Calculations on Sn2S2SeTe (P3m1) with r2SCAN+rVV10+SOC yield a unit cell volume of 156.7 Å³, a number of formula units Z of 1 and a volume per atom of 26.11 Å³.
Calculations on Ge<sub>4</sub>Ru<sub>3</sub>W (R3) with DFT-PBEsol yield a unit cell volume (hexagonal axes, Z = 3) of 345.2 Å³ and a volume per atom of 14.38 Å³.
With DFT-r2SCAN, we obtain for CuMg<sub>3</sub>O<sub>4</sub> (R-3m) a unit cell volume (hexagonal axes, Z = 6) of 445.6 Å³.
With DFT (LDA), we obtain for BiS<sub>2</sub>Sb<sub>3</sub>Te<sub>4</sub> (Pm) a unit cell volume (Z = 1) of 285.4 Å³ and a volume per atom of 28.54 Å³.
With PET-OMat-S (machine-learned potential), we obtain for Al<sub>2</sub>As<sub>2</sub>GaInSb<sub>2</sub> (Cm) a unit-cell volume of 452.5 Å³ and a number of atoms in the cell of 16.
With DFT-PBEsol, we obtain for Cu2GaAlO4 (C2/m) a cell volume (16 atoms) of 169.7 Å³ and a volume per atom of 10.61 Å³.
With PET-OMat-S (machine-learned potential), we obtain for B2 LuZn (Pm-3m) a unit cell volume of 42.63 Å³ and a number of formula units Z of 1.
With DFT-r2SCAN, we obtain for Cd<sub>2</sub>N<sub>2</sub>Zr (P-3m1) a unit-cell volume (5 atoms) of 74.00 Å³.
With DFT-HSE06, we obtain for Mg3Be2N3F (P21/m) a cell volume of 160.0 Å³ and a number of atoms in the cell of 18.
With DFT-r2SCAN, we obtain for BaLaS<sub>4</sub>Sc<sub>2</sub>Se<sub>2</sub>Tl (Cmmm) a cell volume V (44 atoms) of 1210 Å³.
Calculations on AgO<sub>8</sub>S<sub>2</sub>Sc (C2/m) with r2SCAN+rVV10 yield a conventional cell volume (24 atoms) of 314.9 Å³.
Calculations on KP<sub>3</sub>Sn<sub>4</sub> (R-3m) with r2SCAN+rVV10 yield a cell volume (hexagonal axes, Z = 3) of 624.2 Å³ and a volume per atom of 26.01 Å³.
With MACE-MPA-0 (machine-learned potential), we obtain for NbO<sub>8</sub>TiZr<sub>2</sub> (C2/m) a conventional cell volume (24 atoms) of 298.7 Å³.
Calculations on CuAg (P6/mmm) with PET-OMat-S (machine-learned potential) yield a unit cell volume (Z = 3) of 102.3 Å³.
With DFT-PBEsol, we obtain for As<sub>3</sub>BiIn<sub>12</sub>P<sub>6</sub>Sb<sub>2</sub> (P1) a unit-cell volume (24 atoms) of 683.9 Å³.
Calculations on cubic perovskite BaO<sub>3</sub>Zr with revPBE+D3 yield a unit cell volume (Z = 1) of 74.40 Å³.
With r2SCAN+rVV10, we obtain for Ag<sub>8</sub>Ge<sub>3</sub>Hg<sub>4</sub>S<sub>8</sub>TaTe<sub>8</sub> (C2) a unit cell volume (64 atoms) of 1716 Å³ and a volume per atom of 26.81 Å³.
With DFT-PBEsol, we obtain for AgPd<sub>2</sub>Pt<sub>8</sub> (C2/m) a cell volume V (22 atoms) of 330.9 Å³.
With DFT-PBE, we obtain for Fe<sub>2</sub>Mn (P-3m1) a volume of the conventional unit cell (Z = 1) of 31.41 Å³.
Calculations on Se<sub>4</sub>TeZn<sub>5</sub> (I-4m2) with DFT-r2SCAN yield a unit cell volume of 476.8 Å³ and a number of formula units Z of 2.
Calculations on Co<sub>3</sub>FeNi (Cm) with EAM (force field) yield a cell volume of 111.6 Å³ and a number of formula units Z of 2.
Calculations on B<sub>2</sub>Rh<sub>3</sub>Sc (P6/mmm) with optB88-vdW yield a unit-cell volume (6 atoms) of 76.52 Å³ and a volume per atom of 12.75 Å³.
Calculations on scheelite-type CaMoO<sub>4</sub> with DFT-HSE06 yield a volume of the unit cell of 314.4 Å³ and a number of atoms in the cell of 24.
Calculations on AsPSrTh (F-43m) with r2SCAN+rVV10 yield a cell volume V of 1816 Å³ and a number of atoms in the cell of 64.